First-principles data

## AuCd3 (P63cm, #185)
DFT (r2SCAN) results
Au 5d contribution to N(EF) in states per eV per Au atom: 0.031
Cd 4d contribution to N(EF) in states per eV per Cd atom: 0.003

## MnTa3Te8 (R3m, #160)
r2SCAN+rVV10 results
Mn 3d contribution to N(EF) in states per eV per Mn atom: 0.21
Ta 5d contribution to N(EF) in states per eV per Ta atom: 1.00
Te 5s contribution to N(EF) in states per eV per Te atom: 0.008
Te 5p contribution to N(EF) in states per eV per Te atom: 0.17

## Au3SnBi3 (R-3, #148)
r2SCAN+rVV10 results
Au 5d contribution to N(EF) in states per eV per Au atom: 0.098
Sn 5s contribution to N(EF) in states per eV per Sn atom: 0.084
Sn 5p contribution to N(EF) in states per eV per Sn atom: 0.53
Bi 6s contribution to N(EF) in states per eV per Bi atom: 0.024
Bi 6p contribution to N(EF) in states per eV per Bi atom: 0.52

## BaCu (P63/mmc, #194)
r2SCAN+rVV10 results
Ba 5d contribution to N(EF) in states per eV per Ba atom: 0.64
Cu 3d contribution to N(EF) in states per eV per Cu atom: 0.046